Calculated properties

At the DFT-r2SCAN level, monoclinic UZr2C3 (No. 12) shows a volume of the conventional unit cell of 331.9 Å³ and a number of atoms in the cell of 24.
According to DFT-r2SCAN, Ni6CdSb (P4/mmm) has a volume of the unit cell (8 atoms) of 100.4 Å³ and a volume per atom of 12.55 Å³.